{"formula": "Hg4PdZr3", "sg": "I4/mmm", "xc": "DFT-PBEsol", "volume of the conventional unit cell [Å³]": 319.7, "number of atoms in the cell": 16}
{"formula": "PtLa3", "sg": "Pnma", "xc": "DFT-r2SCAN", "volume of the conventional unit cell (Z = 4) [Å³]": 515.5}
{"formula": "Mg3Cd3S4Te2", "sg": "P3m1", "xc": "MS0", "volume of the conventional unit cell (Z = 1) [Å³]": 330.6}
{"formula": "TiMo", "sg": "Pm-3m", "xc": "DFT-PBEsol", "volume of the conventional unit cell [Å³]": 30.57, "number of formula units Z": 1, "volume per atom [Å³]": 15.28}
{"formula": "Zn3Ag5La2", "sg": "Ibam", "xc": "DFT-r2SCAN", "volume of the conventional unit cell [Å³]": 836.0, "number of atoms in the cell": 40, "volume per atom [Å³]": 20.90}
{"formula": "Zn3Tl2Te4", "sg": "C2/c", "xc": "DFT-r2SCAN", "volume of the conventional unit cell [Å³]": 1057, "number of atoms in the cell": 36, "volume per atom [Å³]": 29.37}
{"formula": "tetragonal bismuth cobaltite", "xc": "r2SCAN+rVV10", "volume of the conventional unit cell [Å³]": 64.25, "number of atoms in the cell": 5}
{"formula": "ZrY2Ba", "sg": "P-6m2", "xc": "PET-MAD-S 1.6 (machine-learned potential)", "volume of the conventional unit cell (4 atoms) [Å³]": 136.1}